First-principles data

compound; space group; system; theory; remark; result
ordered Sc₀.₂₅Al₀.₇₅N; #8; Zr dopant on a Sc site, under the most favorable growth conditions for the defect; r2SCAN with HSE06 band edges; further charges may be stable; formation energy ΔE_f with the Fermi level at the center of the bandgap 0.17 eV
KNbS2; P63/mmc; -; the Bethe-Salpeter equation (on r2SCAN's bands); -; "BSE-calculated electron–hole binding energy of the lowest-lying spin-singlet exciton 0.108 eV; exciton singlet–triplet splitting 23.6 meV; oscillator strength f of the lowest-energy bright exciton, maximized over light polarization 2.5 per nm³; total oscillator strength of the lowest bright exciton 1.65 per nm³; splitting between the lowest singlet and the first non-dark singlet 0.000 meV; energy of the first bright exciton relative to the lowest singlet exciton 0.000 meV"